Simulation summary

CaScAu2Ga2 (space group P-3m1); PBEsol; softest optical mode frequency at q = 0 (negative if unstable) 66.62 cm^-1
NaCa2PO (space group P4/mmm); PET-OMAD-S+D3(BJ) (machine-learned potential); softest optical mode frequency at q = 0 (negative if unstable) 89.45 cm^-1
orthorhombic tridymite (silica) (space group C2221); PBEsol; softest optical mode frequency at q = 0 (negative if unstable) 40.95 cm^-1
hcp Al (space group P63/mmc), +1.6% uniaxial strain along [0001]; LDA; softest optical mode frequency at q = 0 (negative if unstable) 136.9 cm^-1